Calculated properties

## Pt$_2$Au$_4$GaSn$_5$ (P1), two solute atoms near each other
DFT-HSE06 results
electronic DOS in a window of about ±0.4 eV centered on the Fermi energy: 0.301 states/eV per atom

## MgCo2Zn3Sn2 (P3m1)
AM05 results
electronic DOS in a window of about ±0.4 eV centered on the Fermi energy: 0.487 states/eV per atom

## Sc$_3$AlB$_8$ (P6/mmm)
SCAN results
electronic DOS in a window of about ±0.4 eV centered on the Fermi energy: 0.221 states/eV per atom

## HfTi$_5$N$_5$ (C2/m), Nb substitutional on Hf, 1/4 substitution
DFT-PBEsol results
electronic DOS in a window of about ±0.4 eV centered on the Fermi energy: 0.469 states/eV per atom

## TaMoRu2Si2 (Pmm2), 2 + 2 superlattice
DFT-HSE06 results
electronic DOS in a window of about ±0.4 eV centered on the Fermi energy: 0.315 states/eV per atom

## Sc2V2Ge2N (I4/mmm), neutral Sc vacancy, 35-atom cell
DFT-PBEsol results
electronic DOS in a window of about ±0.4 eV centered on the Fermi energy: 0.737 states/eV per atom

## ScPt$_2$Zn (I4/mmm), neutral Pt-on-Zn antisite, periodic cell with 32 atoms
r2SCAN+rVV10 results
electronic DOS in a window of about ±0.4 eV centered on the Fermi energy: 0.277 states/eV per atom

## Mn$_5$Pt$_4$Au (P4/mmm), ferromagnetic order
MVS results
electronic DOS in a window of about ±0.4 eV centered on the Fermi energy: 0.293 states/eV per atom
spin polarisation in the vicinity of the Fermi level: -13.81 %
largest atomic spin magnetic moment: 4.153 μ_B

## Nb2VAu2 (I4/mmm), neutral Nb-on-V antisite, 25-atom cell
optPBE-vdW results
electronic DOS in a window of about ±0.4 eV centered on the Fermi energy: 0.720 states/eV per atom

## Hf$_2$WCr$_3$ (R$\bar{3}$m), neutral Cr-on-Hf antisite, periodic cell with 24 atoms
DFT (LDA) results
remark: doubtful: the run may have ended in a false, metastable or unconverged electronic or spin state
electronic DOS in a window of about ±0.4 eV centered on the Fermi energy: 0.810 states/eV per atom
total spin magnetic moment of the cell: 0.023 μ_B
largest atomic spin magnetic moment: 0.070 μ_B

## α-tin (Fd$\bar{3}$m), substitutional Lu atom, 12.5% Lu substitution
HISS results
electronic DOS in a window of about ±0.4 eV centered on the Fermi energy: 0.637 states/eV per atom

## MnCo$_3$Ga$_2$ (P$\bar{3}$m1), -1.2% strain applied along the [1$\bar{1}$00] axis
DFT-PBEsol results
electronic DOS in a window of about ±0.4 eV centered on the Fermi energy: 0.652 states/eV per atom
largest atomic spin magnetic moment: 2.782 μ_B
strain energy: 1.225 meV per atom
uniaxial stress σ (positive in tension): -2.963 GPa